Compound, Symmetry, Theory, Unit cell volume [Å³], Number of atoms in the cell
Y3Ru2In, P4/mmm, HSE06, 130.9, 6